| formula | system | functional | remark | migration barrier (within the (0 0 1) plane) [eV] |
|---|---|---|---|---|
| bulk 2H-WSe2 | Si diffusing interstitially, q=0 | r²SCAN | this method missed its lab check | 1.35 |